Compound; Space group; Theory; k (film, λ = 365 nm); Refractive index n of the film at 365 nm
Lu3BiIn4Te6Se2; R-3m; r2SCAN with the gap of HSE06, with independent particles; 2.17; 3.63
AgCrSnSe2S2; Imm2; r2SCAN with the gap of HSE06, with independent particles; 1.29; 3.26